DFT results

[r2SCAN] cobalt gallium germanide Co3GaGe2 (space group P6/mmm, No. 191): mean formation energy of a set of vacancies = 1.72 eV
[r2SCAN] manganese antimonide MnSb3 (space group Im-3, No. 204): mean formation energy of a set of vacancies = 1.17 eV
[r2SCAN] barium cobalt silicide BaCo2Si2 (space group I4/mmm, No. 139): mean formation energy of a set of vacancies = 1.93 eV
[r2SCAN] ScCuBe3Zn (space group P-6m2): mean formation energy of a set of vacancies = 1.71 eV
[r2SCAN] Fe-Ga-Al compound FeGaAl (space group I4mm, No. 107): mean formation energy of a set of vacancies = 1.58 eV
[r2SCAN] Ti-V-Tc compound Ti2V3Tc4 (space group P-3m1, No. 164): mean formation energy of a set of vacancies = 3.15 eV
[r2SCAN] B2 GdAl: mean formation energy of a set of vacancies = 0.97 eV
[r2SCAN] yttrium nickel silicide YNiSi3 (space group Cmmm, No. 65): mean formation energy of a set of vacancies = 2.08 eV
[r2SCAN] ruthenium silicide Ru5Si (space group P-62m, No. 189): mean formation energy of a set of vacancies = 1.39 eV